Computed values

Compound; Symmetry; Theory; Phonon contribution to the entropy (T = 50 K) [J/(mol K)]; Phonon contribution to the entropy (T = 100 K) [J/(mol K)]; Phonon contribution to the entropy (T = 200 K) [J/(mol K)]; Phonon contribution to the entropy (T = 298 K) [J/(mol K)]; Phonon contribution to the entropy (T = 600 K) [J/(mol K)]; Phonon contribution to the entropy (T = 1000 K) [J/(mol K)]; expt.
ZrAl8C7; R-3m; r2SCAN; 5; 32; 120; 213; 435; 624; -
tetragonal Ag2TiSiO5; P4/nmm; r2SCAN; 45.0; 92.7; 171.0; 232.2; 363.6; 471.6; -
trigonal Rb2HfF6; P-3m1; r2SCAN; 50.4; 125.1; 234.0; 309.6; 456.3; 567.9; -
trigonal SrAl2Ge2; P-3m1; r2SCAN; 13.5; 49.0; 111.5; 156.0; 239.5; 302.5; -
orthorhombic Al2Mo3O12; -; r2SCAN; 26; 82; 207; 314; 554; 755; Al2Mo3O12 (P21/c): standard entropy = 286.6 J/(mol K)
monoclinic MgBe2Se3; Cc; r2SCAN; 13.2; 45.0; 105.0; 151.8; 247.2; 321.6; -
calcium-ferrite-type CaCr2O4; -; r2SCAN+U; 2.1; 14.0; 58.1; 102.9; 206.5; 291.2; CaCr2O4 (phase not stated): standard entropy = 125.23 J/(mol K) (298 K)
Cr4SiSe8; F-43m; r2SCAN; 38; 130; 294; 410; 627; 790; -
1T-RhTe2; P-3m1; r2SCAN+rVV10; 16.8; 47.1; 91.2; 119.7; 171.0; 208.8; -
monoclinic Nb2O5; P2_1/m; r2SCAN+rVV10; 8.4; 30.8; 84.7; 130.9; 233.1; 317.1; Nb2O5 (monoclinic): standard entropy = 137 J/(mol K) (298 K)
cubic NbNiGa; F-43m; r2SCAN; 3.9; 20.4; 56.1; 82.2; 132.3; 169.8; -
cubic NaBa2IO6; Fm-3m; r2SCAN; 23; 75; 167; 240; 392; 514; -